Cu-substituted AgIn2 (1 of 8 Ag sites) by r2SCAN => volume change on forming from the elements -4.37 %, heat of formation -0.0383 eV/atom, energy above competing phases 0.0021 eV/atom
Pt13In9 phase by r2SCAN => volume change on forming from the elements -10.60 %, heat of formation -1120.9 kJ/mol, energy above competing phases 117.3 kJ/mol, Young's modulus 126.200 GPa, bulk modulus 167.5 GPa, shear modulus 45.9 GPa
Au5Sn with Zn on 1 of 4 Sn sites by r2SCAN => volume change on forming from the elements -3.24 %, heat of formation -0.0380 eV/atom, energy above competing phases 0.035 eV/atom
Pt-substituted Ni3Sn2 (2 of 12 Ni sites) by r2SCAN => volume change on forming from the elements -13.10 %, heat of formation -0.3240 eV/atom, energy above competing phases 0.0092 eV/atom
Sb-substituted Cu9In4 (3 of 16 In sites) by r2SCAN (remark: it fails the test of stability) => volume change on forming from the elements -9.95 %, heat of formation 0.0176 eV/atom, energy above competing phases 0.070 eV/atom
Ag-substituted CuAl (2 of 10 Cu sites) by r2SCAN => volume change on forming from the elements 1.50 %, heat of formation -0.187 eV/atom, energy above competing phases 0.0090 eV/atom
Fe-substituted Pd5Al (6 of 20 Pd sites) by r2SCAN (remark: it fails the test of stability) => volume change on forming from the elements -1.19 %, heat of formation -0.379 eV/atom
PtPb2 phase by r2SCAN => volume change on forming from the elements -7.93 %, heat of formation -49.56 kJ/mol, energy above competing phases 16.56 kJ/mol, Young's modulus 45.900 GPa, bulk modulus 83.0 GPa, shear modulus 16.3 GPa